First-principles data

HgCdS2 in P3m1, wavelength: 580, thickness: 600, diameter: 10, bias: 0.5, gap: HSE06, bands: semilocal, shift: 0.36 | HSE06, with r²SCAN's spin-orbit correction and a shift set by hand (remark: with an input set by hand) | theoretical band gap in the photodiode 1.51 eV
CdMg2O3 in P-3m1, no. 164 | HSE06, with r²SCAN's spin-orbit correction | theoretical band gap in the photodiode 3.69 eV
InBi3S6 in R3m, no. 160 | HSE06, with r²SCAN's spin-orbit correction | theoretical band gap in the photodiode 0.85 eV
HfPbS3 in Pnma, no. 62 | HSE06, with r²SCAN's spin-orbit correction | theoretical band gap in the photodiode 1.68 eV